First-principles data

compound	space group	functional	remark	static dielectric constant
monoclinic YInSc$_2$N$_4$	P2/m, monoclinic	N12	doubtful	60.1